Calculated properties

C16H21N3 (space group Cc)
functional: r2SCAN+rVV10
effective mass of electrons at an angle of 4° to the crystallographic c axis: 3.1 mₑ
conduction-band effective mass 4° off the bc-plane normal: 9.5 mₑ
m$_{e}$* along b: 14 mₑ

zinc-blende AgI
functional: r2SCAN+rVV10
energy above the hull (EAH): 22 meV per atom
cohesive energy per atom: 2.56 eV per atom
mass per unit volume: 5.63 g/cc
DFT+SOC formation energy: -0.231 eV per atom
measured: density = 5.667 g/cm³ (B3, polycrystal), formation enthalpy = -14.91 kcal/mol (zinc blende (γ)); AgI (phase not stated): cohesive energy = 109 kcal/mol

Mg2CdZn2Te5 (space group I-4m2)
functional: r2SCAN and r2SCAN+rVV10
low-frequency dielectric constant: 9

rhombohedral Zn$_{2}$SrBa$_{2}$Ge$_{2}$ (space group R$\bar{3}$m)
functional: r2SCAN+rVV10
E$_{exf}$ per unit area: 40.9 meV/Å²
exfoliation energy: 96 meV per atom
exfoliation energy E$_{exf}$ referenced to a more stable stacking sequence: 41.2 meV/Å²
single-layer work function Φ: 2.77 eV

KNa2FeO3 (space group Pnma)
functional: r2SCAN+U
shear modulus of elasticity: 32 GPa
modulus of elasticity in tension: 81 GPa

Li2Si2O5 (space group Ccc2)
functional: DFT-r2SCAN
E$_{form}$: -2.8 eV per atom
measured: formation enthalpy = -602.5 kcal/mol (298 K, crystalline, from the elements)

(110) tetragonal Sn$_{4}$CdTe$_{5}$ surface (space group I4), 20.9 Å film
functional: r2SCAN+SOC
remark: doubtful: it includes the strain energy of another functional's geometry
specific surface energy: 0.2 J m-2

hexagonal GaCa$_{3}$N$_{3}$ (space group P6$_{3}$/m)
functional: DFT-r2SCAN
energy above the hull (EAH): 0.0 meV per atom
cohesive energy per atom: 4.32 eV per atom
mass per unit volume: 3.44 g/cc